Q: What does r2SCAN+rVV10 give for melt-quenched amorphous Ge27Sb25S24Se24 (remark: a learned potential made the glass)?
A: The density is 4.55 g/cm³.

Task: estimate the DFT-r2SCAN result for In2O6SnSr [R-3, No. 148].
Answer: energy above hull 68 meV/atom, cohesive energy 4.79 eV/atom, density 5.67 g/cm³ and formation energy with spin-orbit coupling -2.095 eV/atom

Q: What does PBEsol+DMFT give for Al12Mo [Im-3, No. 204]?
A: The largest lasting moment of a d shell in the paramagnet is 0.000 μB and the largest instantaneous moment of a d shell is 1.693 μB.

Task: estimate the r2SCAN+U with the gap of HSE06, with independent particles result for LiCuO2 [I41/amd].
Answer: film's extinction coefficient k at 365 nm 2.96 and film's refractive index n at 365 nm 2.57

Task: estimate the DFT-r2SCAN result for α-bismuth ferrite (-3% biaxial strain parallel to (0001)).
Answer: lowest optical phonon at the zone centre (negative if imaginary) 91.83 cm⁻¹

Task: estimate the PET-MAD-S 1.6+D3(BJ) (machine-learned potential) result for As2Ga2In3P3 [R3m, No. 160].
Answer: lowest optical phonon at the zone centre (negative if imaginary) 36.54 cm⁻¹, mean lattice thermal conductivity at 300 K 18.05 W/(m K), lattice thermal conductivity across the c axis at 300 K 19.98 W/(m K), lattice thermal conductivity along the c axis at 300 K 14.20 W/(m K) and mean lattice thermal conductivity at 300 K with a single isotope of each element 18.18 W/(m K)

Q: What does DFT-r2SCAN give for Cs3I8Mn2 [R-3m, No. 166]?
A: The Curie Weiss temperature is 163 K.

Q: What does DFT-r2SCAN give for MgO6TaV [P4_2nm, No. 102]?
A: The energy of formation is -2.82 eV/atom.

Q: What does DD-r2SCANH give for the Sb_Mg defect (site 1 of 3) in Mg3MoO6 [R3, No. 146] (on 1 of 21 sublattice sites) (remark: doubtful)?
A: The computed widest gap near the Fermi level is 2.694 eV.

Task: estimate the r2SCAN with HSE06 band edges result for Ca on Zr's site in CaZrSi2O7 [C2] (in the growth that favours it most).
Answer: formation energy with Fermi level at valence band top (charge -1) 5.29 eV and formation energy with Fermi level at valence band top (charge -2) 7.58 eV

Q: What does DFT-HSE06 give for C6H16Ag2Cl4N2 [P2_1/c, No. 14]?
A: The computed least direct gap is 4.48 eV and the computed band gap with spin-orbit coupling is 4.45 eV.

Task: estimate the DFT-HSE06 result for S5SbSnSr2 [Cmc2_1, No. 36].
Answer: computed band gap with spin-orbit coupling 0.00 eV

Task: estimate the DFT-r2SCAN result for PdYb(110) surface [Pm-3m, No. 221] (PdYb termination above PdYb).
Answer: surface energy 0.96 J/m2

Task: estimate the r2SCAN+rVV10 with HSE06 band edges result for the In_Cd defect in Cd(CH4N2S)2(SCN)2·2H2O [P-1, No. 2].
Answer: emission width at 300 K (hole capture at charge 0) 0.60 eV

Task: estimate the optB88-vdW result for vanadium monoboride (VB) [Pnma, No. 62].
Answer: density of states within about 0.4 eV of the Fermi level 0.306 states/eV per atom

Q: What does DFT-r2SCAN give for keutschite (AgAsCu2S4)?
A: The elastic constant (C11) is 98.0 GPa, the elastic constant (C12) is 66.7 GPa, the elastic constant (C13) is 63.4 GPa, the elastic constant (C33) is 89.2 GPa, the elastic constant (C44) is 31.1 GPa and the elastic constant (C66) is 41.1 GPa.